* Ga1 In3 P4 (P-43m): DFT (LDA) unit cell volume (8 atoms) 186.5 Å³